ScAgCr$_2$O$_8$ (I-4m2)
functional: PBEsol
hole mass (harmonic mean over directions): 2.062 m_e

K$_4$ZnNiSe$_4$ (C2/m)
functional: LAK
remark: doubtful
hole mass (harmonic mean over directions): 0.666 m_e

RbGeSbBr$_6$ (P312)
functional: LDA
remark: doubtful
hole mass (harmonic mean over directions): 4.776 m_e

digallium pentatelluride (I4/m), +3% strain applied along the [100] axis
functional: MS-PBEl
remark: doubtful
hole mass (harmonic mean over directions): 0.430 m_e

wurtzite GaP (P63mc)
functional: r2SCAN
hole mass (harmonic mean over directions): 0.283 m_e
lab value: GaP (sphalerite, F-43m): hole mass = 0.67 m_e

Rb$_2$TlCl$_5$ (I4mm)
functional: PBEsol
remark: doubtful
hole mass (harmonic mean over directions): 1.679 m_e

Al$_3$PAs$_2$ (I-4m2)
functional: LDA
hole mass (harmonic mean over directions): 0.271 m_e

ordered Mg$_{0.25}$Cd$_{0.75}$S$_{0.75}$Se$_{0.25}$ (Cm)
functional: BEEF-vdW
hole mass (harmonic mean over directions): 0.384 m_e

C$_4$H$_5$N$_3$O$_2$ (P1), uniaxially strained by +3% along [100], zero transverse strain
functional: rVV10
hole mass (harmonic mean over directions): 1.582 m_e

NaLi$_2$Lu$_3$S$_6$ (C2/m)
functional: PBEsol
hole mass (harmonic mean over directions): 0.584 m_e
shear modulus (Hill average): 35.12 GPa
Young's modulus (Hill average): 86.24 GPa
highest zone-centre vibration of the computed cell: 291.4 cm⁻¹
energy of mixing from LiLuS2 and NaLuS2 in the R-3m structure: 11.06 meV/atom
Poisson's ratio (Hill average): 0.228

Zr$_3$GeO$_8$ (P-43m)
functional: PBEsol
remark: doubtful
hole mass (harmonic mean over directions): 2.721 m_e

CuMn2InS4 (I-42m), on the lattice of CuMn2InSe4
functional: LDA
remark: doubtful
hole mass (harmonic mean over directions): 1.509 m_e

SrLiAs (P63/mmc)
functional: vdW-DF-C09
hole mass (harmonic mean over directions): 0.205 m_e
shear modulus (Hill average): 37.89 GPa
Young's modulus (Hill average): 88.52 GPa
elastic constant C11: 104.9 GPa
elastic constant C12: 18.12 GPa

TlInH2S2 (P-1)
functional: LDA
hole mass (harmonic mean over directions): 1.450 m_e
highest zone-centre vibration of the computed cell: 4302 cm⁻¹

K$_2$AgIrH$_6$ (P-3m1)
functional: PBEsol
remark: doubtful
hole mass (harmonic mean over directions): 1.892 m_e

barium lithium orthosilicate (I-42m), +2% equibiaxial strain in (100)
functional: r2SCAN+rVV10
remark: doubtful
hole mass (harmonic mean over directions): 1.273 m_e

Ga7N2P5 (I-4m2), +2.25% uniaxial strain along [001]
functional: r2SCAN
hole mass (harmonic mean over directions): 0.211 m_e
energy relative to the unstrained cell: 3.189 meV/atom
uniaxial stress, positive in tension: 2.640 GPa

ordered Zn$_{0.75}$Hg$_{0.25}$Se (Cm)
functional: r2SCAN
hole mass (harmonic mean over directions): 0.259 m_e
highest zone-centre vibration of the computed cell: 214.4 cm⁻¹
energy of mixing from ZnSe and HgSe in the P63mc structure: 20.36 meV/atom

LaLuV2O8 (I-4m2)
functional: PBEsol
remark: doubtful
hole mass (harmonic mean over directions): 1.575 m_e

ZnSnS$_3$ (R-3)
functional: LDA
hole mass (harmonic mean over directions): 0.489 m_e

ordered CdS$_{0.5}$Se$_{0.25}$Te$_{0.25}$ (C2)
functional: r2SCAN
hole mass (harmonic mean over directions): 0.298 m_e
energy relative to the P-4m2 order: -5.355 meV/atom

Mg$_2$PbCl$_6$ (P-31m), (0001) biaxial strain, ε$_∥$ = +3%, ε$_⊥$ = 0
functional: r2SCAN
remark: doubtful
hole mass (harmonic mean over directions): 1.088 m_e

Cr2S3Se (P3m1)
functional: r2SCAN+D3(BJ)
remark: doubtful: the gap is so narrow that the bands may be inverted
hole mass (harmonic mean over directions): 2.092 m_e

Mo3S5Se (R3)
functional: rVV10
hole mass (harmonic mean over directions): 1.912 m_e
shear modulus (Hill average): 27.88 GPa
Young's modulus (Hill average): 69.55 GPa
elastic constant C11: 145.7 GPa
elastic constant C12: 16.73 GPa